Simulation summary

[rev-vdW-DF2] Na2TiOBr4 (Imm2): density = 3.39 g/cm3, energy relative to competing phases = 109 meV atom⁻¹
[r²SCAN+rVV10] KSnBr5 (R32): calculated E_gap = 2.24 eV
[HSEsol] CsAg3S2 (R-3m): E_f = -0.47 eV atom⁻¹
[MACE-MPA-0 (machine-learned potential)] (010) NiCuAl surface (Cm), slab thickness = 4.1 Å: γ_surf = 1.68 J/m²
[WC] AgAl3 (Cmmm): average volume per atom = 16.4 Å³ per atom
[GGA-PBEsol] hexagonal HfB2: average DOS within approximately ±0.4 eV of the Fermi level = 0.089 states/eV per atom, Voigt–Reuss–Hill shear modulus = 257.9 GPa, aggregate Young's modulus Y (VRH) = 584.7 GPa, elastic stiffness constant C11 = 630.0 GPa, elastic stiffness constant C12 = 65.26 GPa, elastic stiffness constant C13 = 133.4 GPa [expt.: shear modulus = 223 GPa (ceramic), Young's modulus = 500 GPa (298 K)]
[PBE+D3(BJ)] InTe (R3m), nanosheet, 2-layer slab: cleavage energy Ecl = 0.33 J/m²
[r²SCAN] BeSb2 (P-3m1): net spin moment = 0.00 μB/atom
[GGA-PBE] YPdGa2 (Cmcm): density = 7.41 g/cm3, energy relative to competing phases = -39 meV atom⁻¹, cohesive energy = 4.10 eV atom⁻¹, N(EF) = 0.42 per eV per atom
[r²SCAN] Na3Li2ReO6 (C2/m): net spin moment = 0.00 μB/atom
[r²SCAN] NaBiS2 (R-3m): density = 5.15 g/cm3, energy relative to competing phases = -95 meV atom⁻¹, cohesive energy = 3.20 eV atom⁻¹
[GGA-PBEsol] Ca2Mg2Zn (I4/mmm): calculated E_gap = 0.00 eV
[r²SCAN] Ca4U2O9 (C2/c): density = 5.88 g/cm3, energy relative to competing phases = 37 meV atom⁻¹, cohesive energy = 6.43 eV atom⁻¹
[HSEsol] ordered K0.5Na0.5AlS2 (I-4): net spin moment = 0.00 μB/atom
[PET-OMat-S (machine-learned potential)] HfCd3 (I4/mmm): E_f = 0.13 eV atom⁻¹
[r²SCAN+rVV10] K2BaNi2P2 (C2/m): net spin moment = 0.00 μB/atom